Computed values

Within HSE06+D3, the titanium sulfide TiS3 (P21/m) is found to have a cell volume of 138.7 Å³, a number of formula units Z of 2 and a volume per atom of 17.34 Å³.

Within r2SCAN, Zr2N2Te (P-3m1) is found to have a unit cell volume (5 atoms) of 83.95 Å³.

the Ir-Ga-Al compound Ir4Ga3Al (P4/mmm) was studied in PBEsol, where its unit cell volume equals 109.4 Å³ and its number of formula units Z equals 1.

the vanadium rhenium oxide VReO4 (C2/m) was studied in r2SCAN, where its unit cell volume (24 atoms) equals 247.2 Å³.